Computed values

AuSbF8 (P-1); r2SCAN+D4; unit cell volume (20 atoms): 293.6 Å³